Calculated properties

cubic HoH2 [Fm-3m]; DFT-r2SCAN; DOS at the Fermi level 0.20 per eV per atom
orthorhombic Mg5NiPt6 [Immm]; DFT-r2SCAN; DOS at the Fermi level 0.34 per eV per atom
cubic Cu4AgBi [F-43m]; DFT-r2SCAN; DOS at the Fermi level 0.16 per eV per atom
rhombohedral SrNiPdGa [R3m]; DFT-r2SCAN; DOS at the Fermi level 0.50 per eV per atom